Calculated properties

| compound | symmetry | method | result |
|---|---|---|---|
| SiSeBr | P2/m | r2SCAN+rVV10 | theoretical direct band gap 2.40 eV |
| La2SiBr2 | P-3m1 | HSE06 | theoretical direct band gap 0.73 eV; theoretical Eg (with SOC) 0.58 eV |
| FeZnSi4O10 | P4/ncc | HSE06 | theoretical direct band gap 4.25 eV |
| Rb2Hg3Te4 | Pbcn | r2SCAN+rVV10 | theoretical direct band gap 1.51 eV; theoretical Eg (with SOC) 1.34 eV |
| orthorhombic Sr2Ge | - | HSE06 | theoretical direct band gap 0.80 eV; crystallographic density Dx 4.04 g/cc; ΔE vs. competing phases -52 meV/atom |
| radium ytterbium niobium oxide Ra2YbNbO6 | Fm-3m | r²SCAN | theoretical direct band gap 0.99 eV; theoretical Eg (with SOC) 0.65 eV |
| strontium magnesium fluoride SrMgF4 | Cmc21 | HSE06 | theoretical direct band gap 9.25 eV |
| MnTl2SnPo4 | I-42m | HSE06 | theoretical direct band gap 0.51 eV |